DFT results

| Crystal | Symmetry | System | Functional | Remark | Result |
|---|---|---|---|---|---|
| Sr2Au3AgGa4 | P-4m2 | neutral missing Au atom (V(Au)) (5-fold site), 30-atom host supercell | r2SCAN+rVV10 | - | density of states within about 0.4 eV of the Fermi energy 0.430 states/eV per atom |
| VO2 | Pbca | - | r2SCAN+U | - | theoretical minimum direct band gap 0.36 eV |
| Co2GeS4 | Pmn21 | - | r2SCAN | - | largest local moment 2.22 μB; saturation magnetization 0.00 T; min(E_non-FM) − E_FM -114 meV per magnetic atom |
| krieselite (Al2GeO4F2) | - | p-type carriers | HSE06 with spin–orbit coupling | - | thermopower at room temperature for a doping level of 1e+18 cm⁻³ 618 μV/K; thermopower at room temperature for a doping level of 1e+19 cm⁻³ 420 μV/K; thermopower at room temperature for a doping level of 1e+20 cm⁻³ 228 μV/K; thermopower at room temperature for a doping level of 1e+21 cm⁻³ 78 μV/K |
| spinel MgSc2Se4 | Fd-3m | Dy substituting for Sc (Dy(Sc)), under the most favorable growth conditions for the defect | r2SCAN with HSE06 band edges | - | defect formation energy of the 0 charge state for E_F at the valence band edge 0.14 eV |
| Li2O2 | R3m | - | r2SCAN | - | hole effective mass in the ab plane 2.0 m₀; c-axis hole effective mass 4.8 m₀ |
| Hf5VN6 | C2/m | - | r2SCAN | - | elastic constant C11 480 GPa; elastic constant C12 149 GPa; elastic constant C13 174 GPa; elastic constant C22 478 GPa; elastic constant C23 181 GPa; elastic constant C33 446 GPa |
| Co2VSi2 | I4/mmm | - | PBEsol | - | theoretical electronic band gap 0.00 eV |
| CaAg3F6 | Cmmm | - | r2SCAN | - | hole effective mass along b 12 m₀; effective hole mass parallel to a 13 m₀; c-axis hole effective mass 16 m₀ |
| ThSi2-type YSi2 | - | - | r2SCAN | In frozen waves, with the same functional and other k-points, the mode nearest to the one at 298 cm⁻¹ lies at 273, so that frequency is doubtful | % change in a per 1% change in cell volume 0.37; percent expansion of the c axis for 1% volume expansion 0.25 |
| WMoRuNi | Pmm2 | - | LDA | - | atomic volume 13.4 A^3/atom |
| SrBiCuSe3 | P21/m | - | r2SCAN with spin–orbit coupling | The undoped crystal's own electrons and holes change the coefficient by 10 μV/K or more up to 10¹⁸ per cm³ at 300 K, up to 10¹⁹ at 600 K and up to 10²⁰ at 900 K, and the second set's often at heavier doping and lower temperature too. Those values, of which some even have their sign reversed, hang on the gap, and on giving electrons and holes the same relaxation time. r2SCAN usually makes a gap too narrow. HSE06 gives these bands a gap of 0.93 eV | Seebeck coefficient α without doping (third most conductive axis, T = 300 K) -80 μV/K; Seebeck coefficient α without doping (third most conductive axis, T = 600 K) -134 μV/K; Seebeck coefficient α without doping (third most conductive axis, T = 900 K) -137 μV/K |
| Sm4SbSe3 | I4/mmm | under biaxial strain of -3% in the (001) plane, other dimensions fixed | HISS | doubtful: the cells may be in different spin or electronic states, so their differences needn't come from the stated change | largest local spin magnetic moment μ_spin 5.802 μB |
| NiAs-type CuSn(0001) surface | - | outermost layer half a layer of Cu, subsurface Sn | r2SCAN | - | azimuthally averaged tensile surface stress 1.5 N/m |
| LaYCu2O2Se2 | P4mm | p-type carriers | r2SCAN with spin–orbit coupling | - | thermopower at 600 K for a doping level of 1e+18 cm⁻³ 658 μV/K; thermopower at 600 K for a doping level of 1e+19 cm⁻³ 460 μV/K; thermopower at 600 K for a doping level of 1e+20 cm⁻³ 272 μV/K; thermopower at 600 K for a doping level of 1e+21 cm⁻³ 114 μV/K |
| PuAs | Fm-3m | - | r2SCAN+rVV10 | - | atomic volume 26.0 A^3/atom |
| ScAu2Al | P63/mmc | - | r2SCAN | - | interband ε_2 at 0.5 eV 7.8; interband ε_2 at 0.75 eV 18; interband ε_2 at 1 eV 47; interband ε_2 at 1.25 eV 30; interband ε_2 at 1.5 eV 20; interband ε_2 at 2 eV 13 |
| antifluorite Mg2Ge | Fm-3m | interstitial Li, in the growth that favours it most | r2SCAN with HSE06 band edges | - | defect formation energy of the +1 charge state for E_F at the valence band edge -0.10 eV; defect formation energy of the 0 charge state for E_F at the valence band edge 0.41 eV |
| La2CoCu2 | C2/m | - | r2SCAN | - | d ln M/d ln V 1.75; modulus of hydrostatic compression 55.1 GPa |
| In3AsO7 | C2221 | - | r2SCAN | - | convex hull distance ΔE_hull 25 meV/atom; atomization energy per atom 4.41 eV atom⁻¹; crystal density 7.06 g/cc |
| rorisite (CaFCl) | - | - | HSE06 | - | theoretical E_g (direct) 7.306 eV |
| NaNpPo2 | R-3m | - | r2SCAN+rVV10 | - | effective mass of conduction electrons within the a–b plane 0.28 m₀; effective mass of electrons along the crystallographic c axis 0.73 m₀ |
| IrNi5CuAg | Immm | - | r2SCAN | - | density of states within about 0.2 eV of the Fermi energy 0.973 states/eV per atom; spin polarization ratio near the Fermi energy -56.47 %; largest local spin magnetic moment μ_spin 0.716 μB |
| ordered Hf0.875Zr0.125O2 | P1 | - | r2SCAN | - | elastic constant C24 -0.2 GPa; elastic constant C25 -1.7 GPa; elastic constant C26 2.1 GPa; elastic constant C34 -0.4 GPa; elastic constant C35 0.3 GPa; elastic constant C36 18.2 GPa |
| nickeline (NiAs) | - | - | r2SCAN | - | magnetic moment per atom 0.00 μB per atom |
| interstitial H at the AlN/GaN(0001) interface | - | 2.85×10¹⁴/cm² | HSE06 | - | energy difference, interfacial interstitial minus principal interface site 0.00 eV; energy of an interstitial in bulk AlN relative to the main interface site 0.00 eV |
| YBiO3 | R-3 | - | r2SCAN | - | shortest Bi–O distance 2.24 Å; shortest Y–O distance 2.24 Å |
| NbAu4 | I4/mmm | - | r2SCAN | - | E_form -0.10 eV atom⁻¹ |
| a-Sn0.61Ga0.32Zn0.07O1.77 | - | - | r2SCAN+rVV10 | a learned potential made the glass; this method failed its lab check; its conductivities tend to be low | κ_AF at room temperature 0.849 W/m·K; heat diffusivity at room temperature 0.337 mm²/s |
| LiCaN | Pnma | temperature: 300, mass of: Li, mass: 1.0 | Boltzmann equation in r2SCAN, with Li's mass set to 1 | - | r2SCAN Boltzmann-transport lattice thermal conductivity κ_lat at room temperature, averaged over x, y and z, with the mass of one element artificially changed 12.30 W/m·K; largest eigenvalue of κ_lat (r2SCAN, phonon BTE, T = 300 K, one element's mass altered) 16.35 W/m·K; r2SCAN BTE phonon thermal conductivity κ_ph in the direction of poorest heat conduction at room temperature, with one element assigned a different mass 9.61 W/m·K; ratio of maximum to minimum directional lattice thermal conductivity at room temperature from the Boltzmann transport equation with r2SCAN and an altered atomic mass for one element 1.70; orientationally averaged lattice thermal conductivity κ_l at room temperature with monoisotopic elements and mass substitution on one species (Peierls–Boltzmann equation, r2SCAN) 12.63 W/m·K; mean relative phonon linewidth at room temperature (BTE, r2SCAN, one element's mass changed) 1.31 % |
| NbWPt14 | P4/mmm | - | r2SCAN | - | theoretical electronic band gap 0.00 eV |
| SrAg2O2 | I41/amd | - | HSE06 | - | theoretical electronic band gap 2.67 eV |